Calculated properties

When PtPdIn in C2/m is calculated with HISS, the volume of the conventional unit cell (12 atoms) is 197.3 Å³.